wurtzite gallium(III) nitride, boron-on-gallium substitution complexed with a gallium vacancy defect (BGa–VGa) / hybrid DFT (HSE06) (remark: B_Ga–v_Ga can rearrange into a lower defect) / (-2/-3) triple acceptor level above the valence band: 2.30 eV / (-2/-3) triple acceptor level below the conduction band: 0.90 eV